r2SCAN+U+rVV10 gives triclinic BaMnGe2Cl8 [No. 2] a Mn quadrupolar coupling magnitude of 47.1 MHz, a highest Mn NQR frequency of 13.6 MHz, an electric field gradient (EFG) Vzz at germanium nuclei of -11.3 ×10²¹ V/m², an EFG asymmetry parameter η at the Ge site of 0.24, a Ge quadrupolar coupling magnitude of 53.7 MHz and a highest Ge NQR frequency of 8.91 MHz. r2SCAN+rVV10 predicts that BaSnAsO [P63mc] has an O quadrupolar coupling magnitude of 4.54 MHz and a highest O NQR frequency of 1.36 MHz. r2SCAN+rVV10 gives orthorhombic BaCu2SnSe4 [No. 40] a Cu quadrupolar coupling magnitude of 9.51 MHz, a highest Cu NQR frequency of 4.93 MHz, an electric field gradient (EFG) Vzz at tin nuclei of -3.77 ×10²¹ V/m² and an EFG asymmetry parameter η at the Sn site of 0.43. r2SCAN gives tetragonal Ba2NiZn4 [No. 139] a Ni quadrupolar coupling magnitude of 7.58 MHz and a highest Ni NQR frequency of 3.79 MHz. r2SCAN gives tetragonal TiCoAl2 [No. 123] a Co quadrupolar coupling magnitude of 19.9 MHz, a highest Co NQR frequency of 4.25 MHz, an electric field gradient (EFG) Vzz at aluminum nuclei of -0.92 ×10²¹ V/m², an EFG asymmetry parameter η at the Al site of 0.01, an Al quadrupolar coupling magnitude of 3.25 MHz and a highest Al NQR frequency of 0.976 MHz. r2SCAN predicts that tetragonal Ti2Ni2Ag [No. 127] has a Ni quadrupolar coupling magnitude of 16.3 MHz, a highest Ni NQR frequency of 8.19 MHz, an electric field gradient (EFG) Vzz at silver nuclei of 13.2 ×10²¹ V/m² and an EFG asymmetry parameter η at the Ag site of 0.00. r2SCAN predicts that NiAs-type AlAs has an As quadrupolar coupling magnitude of 9.57 MHz and a highest As NQR frequency of 4.79 MHz. r2SCAN predicts that rhombohedral SrCa2Pd6PtB2 [No. 166] has a Ca quadrupolar coupling magnitude of 0.288 MHz, a highest Ca NQR frequency of 0.062 MHz, an electric field gradient (EFG) Vzz at palladium nuclei of -9.57 ×10²¹ V/m², an EFG asymmetry parameter η at the Pd site of 0.67, a Pd quadrupolar coupling magnitude of 153 MHz and a highest Pd NQR frequency of 42.7 MHz. r2SCAN predicts that tetragonal ThCuAsO [No. 129] has a Cu quadrupolar coupling magnitude of 1.48 MHz, a highest Cu NQR frequency of 0.741 MHz, an electric field gradient (EFG) Vzz at arsenic nuclei of 1.96 ×10²¹ V/m², an EFG asymmetry parameter η at the As site of 0.00, an As quadrupolar coupling magnitude of 14.8 MHz and a highest As NQR frequency of 7.38 MHz. r2SCAN predicts that Zr2Ni2Al [P4/mbm] has a Ni quadrupolar coupling magnitude of 27.5 MHz, a highest Ni NQR frequency of 13.8 MHz, an electric field gradient (EFG) Vzz at aluminum nuclei of 1.97 ×10²¹ V/m², an EFG asymmetry parameter η at the Al site of 0.00, an Al quadrupolar coupling magnitude of 6.98 MHz and a highest Al NQR frequency of 2.09 MHz. r2SCAN predicts that tetragonal ScMgZrRu [No. 99] has a Mg quadrupolar coupling magnitude of 2.18 MHz, a highest Mg NQR frequency of 0.653 MHz, an electric field gradient (EFG) Vzz at zirconium nuclei of 3.38 ×10²¹ V/m², an EFG asymmetry parameter η at the Zr site of 0.00, a Zr quadrupolar coupling magnitude of 14.4 MHz and a highest Zr NQR frequency of 4.32 MHz. r2SCAN predicts that tetragonal LaTiPt2Zn [No. 119] has a Ti quadrupolar coupling magnitude of 5.47 MHz, a highest Ti NQR frequency of 1.17 MHz, an electric field gradient (EFG) Vzz at zinc nuclei of 0.64 ×10²¹ V/m², an EFG asymmetry parameter η at the Zn site of 0.00, a Zn quadrupolar coupling magnitude of 1.88 MHz and a highest Zn NQR frequency of 0.563 MHz.